Q: What does r2SCAN+rVV10 give for a-Si-Ca-O-N (cation ratio Si:Ca = 76:24, N/(N+O) = 0.18) (remark: a learned potential made the glass)?
A: The harmonic specific heat at 500 K is 0.932 J g⁻¹ K⁻¹ and the harmonic specific heat at 600 K is 0.988 J g⁻¹ K⁻¹.

Q: What does r2SCAN+rVV10 give for a-Al0.45Si0.35Ti0.13Ba0.07Ox (remark: a learned potential made the glass)?
A: The harmonic specific heat at 500 K is 0.849 J g⁻¹ K⁻¹ and the harmonic specific heat at 600 K is 0.896 J g⁻¹ K⁻¹.

Task: estimate the r2SCAN+rVV10 result for a-AlLaSiOx (Al:La:Si = 84:8:8) (remark: a learned potential made the glass).
Answer: harmonic specific heat at 500 K 0.869 J g⁻¹ K⁻¹ and harmonic specific heat at 600 K 0.915 J g⁻¹ K⁻¹

Task: estimate the r2SCAN+rVV10 result for a-Ge–Sb–Te (29 at.% Ge, 20 at.% Sb and 51 at.% Te) (remark: a learned potential made the glass).
Answer: harmonic specific heat at 100 K 0.182 J g⁻¹ K⁻¹, harmonic specific heat at 150 K 0.203 J g⁻¹ K⁻¹, harmonic specific heat at 200 K 0.212 J g⁻¹ K⁻¹, harmonic specific heat at 250 K 0.217 J g⁻¹ K⁻¹, harmonic specific heat at 300 K 0.219 J g⁻¹ K⁻¹ and harmonic specific heat at 400 K 0.222 J g⁻¹ K⁻¹

Q: What does r2SCAN+rVV10 give for amorphous Ge31As14Se55 (remark: a learned potential made the glass)?
A: The harmonic specific heat at 500 K is 0.320 J g⁻¹ K⁻¹ and the harmonic specific heat at 600 K is 0.322 J g⁻¹ K⁻¹.

Task: estimate the r2SCAN+rVV10 result for amorphous Nb93La7 oxide (remark: a learned potential made the glass).
Answer: harmonic specific heat at 500 K 0.560 J g⁻¹ K⁻¹ and harmonic specific heat at 600 K 0.580 J g⁻¹ K⁻¹

Q: What does r2SCAN give for amorphous Ni51Ta49 (remark: a learned potential made the glass)?
A: The harmonic specific heat at 100 K is 0.137 J g⁻¹ K⁻¹, the harmonic specific heat at 150 K is 0.170 J g⁻¹ K⁻¹, the harmonic specific heat at 200 K is 0.186 J g⁻¹ K⁻¹, the harmonic specific heat at 250 K is 0.194 J g⁻¹ K⁻¹, the harmonic specific heat at 300 K is 0.198 J g⁻¹ K⁻¹ and the harmonic specific heat at 400 K is 0.203 J g⁻¹ K⁻¹.

Q: What does r2SCAN+rVV10 give for a-Sb–Se–S (23 at.% Sb, 51 at.% Se and 26 at.% S) (remark: a learned potential made the glass)?
A: The harmonic specific heat at 500 K is 0.318 J g⁻¹ K⁻¹ and the harmonic specific heat at 600 K is 0.321 J g⁻¹ K⁻¹.